Simulation summary

When hexagonal GaP is calculated with GFN1-xTB (tight binding), the volume of the unit cell is 90.13 Å³ and the number of atoms in the cell is 4. We ran PBEsol+D3(BJ) on BaO₄Sr₃ [Cmmm] and found that its unit-cell volume is 278.0 Å³ and its number of atoms in the cell is 16. We ran MACE-MPA-0 (machine-learned potential) on FeMnNbSc [F4̄3m] and found that its cell volume is 240.6 Å³ and its number of atoms in the cell is 16. When LaScInN3 [I4mm] is calculated with PBEsol, the volume of the conventional unit cell is 170.2 Å³, the number of atoms in the cell is 12 and the volume per atom is 14.18 Å³. We ran r2SCAN+rVV10 on Cl₄Gd₂O₂Sn [P3̄m1] and found that its unit cell volume (Z = 1) is 204.4 Å³. We ran r2SCAN+rVV10 on CO₃Pb [P2₁/m] and found that its cell volume V (10 atoms) is 135.3 Å³ and its volume per atom is 13.53 Å³. When CuLa₂NZn [P4/mmm] is calculated with PET-OMat-S (machine-learned potential), the unit cell volume is 104.7 Å³, the number of formula units Z is 1 and the volume per atom is 20.93 Å³. When Co2Rh3Al3 [P4/mmm] is calculated with HSE06, the unit-cell volume is 104.8 Å³ and the number of atoms in the cell is 8.